Calculated properties

| Compound | Symmetry | Functional | Field gradient Vzz (Ti) [×10²¹ V/m²] | Field gradient's asymmetry (Ti) | Quadrupole coupling size (Ti) [MHz] | Highest NQR line (Ti) [MHz] | Field gradient Vzz (Cu) [×10²¹ V/m²] | Field gradient's asymmetry (Cu) |
|---|---|---|---|---|---|---|---|---|
| TiCu2Zn | P4/mmm, no. 123 | r2SCAN meta-GGA | 1.67 | 0.00 | 9.99 | 2.14 | -0.83 | 0.00 |